{"formula": "ScRu₃Au", "sg": "P2/c", "xc": "r2SCAN", "conventional cell volume (80 atoms) [Å³]": 1257, "volume per atom [Å³]": 15.71}
{"formula": "CrTiS₂", "sg": "P-3m1", "xc": "PBE", "volume of the unit cell [Å³]": 59.28, "number of formula units Z": 1}